DFT results

* delta-SrSiO3, point defect Cr_Si (site 3 of 3), 1 in every 6 substituted: B3LYP calculated largest gap near EF 4.157 eV, calculated occupied-unoccupied gap 4.157 eV, total magnetic moment per cell 2 Bohr magnetons, largest on-site spin moment 1.572 Bohr magnetons
* Al2MgSi2 (P-3m1), point defect V_Si×, Si-rich: r2SCAN unrelaxed E_form 1.81 eV
* In4Bi3S10 (P-1), point defect P_S, Wyckoff position 2i (0.37, 0.52, 0.9), at the chemical potential limit that most favours the defect: r²SCAN with HSE06 band edges formation energy ΔEf with the Fermi level at the center of the bandgap 0.52 eV
* Bi3Pd2 (R-3c): r²SCAN+rVV10 calculated Eg 0.00 eV
* SnTiSe3 (Pnma): r²SCAN+rVV10 shifted to the HSE06 gap long-wavelength refractive index 3.81, high-frequency dielectric constant 14.5, refractive index n (λ = 589 nm) 3.70, birefringence in the long-wavelength limit 0.420, birefringence value (Δn) at λ = 589 nm 0.490, direct-transition absorption onset at α = 1 × 10⁴ cm⁻¹ 0.77 eV
* C8H2Cu2N12O (C2/c): r²SCAN+rVV10 magnetization 0.074 T
* IrCa3O6 (R-3): r2SCAN electron effective mass in the ab plane 5.4 m₀, effective mass of electrons along the crystallographic c axis 6.9 m₀
* AuLaSi (P-6m2): r2SCAN volume 23.4 Å³/atom